{"formula": "Br6 Pu1 Rb2 Sr1", "sg": "P2₁/c", "xc": "r²SCAN+U", "total magnetic moment [μB/formula unit]": 6.0}
{"formula": "Ba3 Mn1 O6 Sb2", "sg": "P3̄m1", "xc": "r2SCAN", "remark": "other calculations of this phase find no net moment", "total magnetic moment [μB/formula unit]": 4.49}